DFT results

Compound	Space group	Functional	Result
Ni3Co2Sb(PO4)6	P1	r2SCAN+U	magnetisation 0.027 T; spin polarisation at Fermi level -95 %
CdSiSb2	I-42d	HSE06 with spin–orbit coupling	undoped Seebeck coefficient (a, 600 K) -371 μV/K; undoped Seebeck coefficient (a, 900 K) -232 μV/K; undoped Seebeck coefficient (c, 600 K) -283 μV/K; undoped Seebeck coefficient (c, 900 K) -187 μV/K
GeVO2	R-3m	r2SCAN	largest atomic moment 1.39 μB; magnetisation 0.00 T; size of the spin polarisation at Fermi level 0.00 %
Al2Ge2O7	C2/m	r2SCAN	elastic constant (C46) -11.1 GPa